Computed values

[r2SCAN] In5P3AsSb [Cm], +2.25% biaxial strain in the (001) plane, other dimensions held: lowest optical phonon at the zone centre (negative if imaginary) = 46.61 cm⁻¹
[PBEsol] super-Cmcm InSb, uniaxial strain ε = +2.4% along [100]: lowest optical phonon at the zone centre (negative if imaginary) = 17.19 cm⁻¹